Calculated properties

Mg1 O2 Zn1 (P4/mmm) / rigid-ion Morse (force field) / unit cell volume 37.16 Å³ / number of formula units Z 1
Cu2 Pd1 Pt1 (P4/mmm) / r2SCAN meta-GGA / unit cell volume (Z = 1) 53.20 Å³
Ag1 Ba1 Ca2 (P4/mmm) / DFT-LDA / unit cell volume (Z = 1) 127.9 Å³
Cu1 Se2 (P63/mmc) / r2SCAN meta-GGA / unit cell volume (Z = 2) 124.3 Å³
Cr7 Ge1 (Pm-3) / DFT-LDA / unit cell volume (8 atoms) 89.47 Å³
Au2 Cd1 Se4 Sn1 (C2/c) / r2SCAN meta-GGA / unit cell volume 867.8 Å³ / number of formula units Z 4 / volume per atom 27.12 Å³
Bi2 Se4 Zn1 (R-3m) / PBEsol+D3 / unit cell volume (hexagonal axes, Z = 3) 520.3 Å³
B1 N5 Si3 (P-62c) / r2SCAN meta-GGA / unit cell volume 544.9 Å³ / number of formula units Z 6 / volume per atom 10.09 Å³
La4CmN5 (I4) / r2SCAN meta-GGA / unit cell volume (20 atoms) 365.2 Å³
WVC2 (R-3m) / HSE06 hybrid DFT / unit cell volume (hexagonal axes) 113.9 Å³ / number of atoms in the cell 12
Sn2OF2 (C2/m) / rev-vdW-DF2 / unit cell volume (Z = 4) 373.4 Å³
YNiRuIrPdZn (Cm) / r2SCAN meta-GGA / unit cell volume (144 atoms) 2239 Å³ / volume per atom 15.55 Å³